Formula & Symmetry & Method & Result \\
\hline
TaNb2W3 & Amm2 & r2SCAN & unit cell volume 201.6 Å³; number of formula units Z 2; volume per atom 16.80 Å³ \\
ordered AlTe0.25Se0.5S0.25 & Pm & r2SCAN+D3(BJ) & unit cell volume (8 atoms) 208.0 Å³; volume per atom 26.00 Å³ \\